First-principles data

Crystal, Space group, Method, Result
Cd5Zn3S8, "Pm, no. 6", SevenNet-l3i5 (machine-learned potential), unit-cell volume (16 atoms) 380.9 Å³
TaRhBa2O6, "Fm-3m, no. 225", Hartree-Fock, cell volume V (40 atoms) 543.5 Å³
V2HfN, "P4/nmm, no. 129", r2SCAN+D3(BJ), volume of the conventional unit cell (Z = 2) 100.6 Å³; volume per atom 12.57 Å³
LaBa3O4, "R-3m, no. 166", r2SCAN+rVV10, unit-cell volume (hexagonal axes) 473.0 Å³; number of formula units Z 3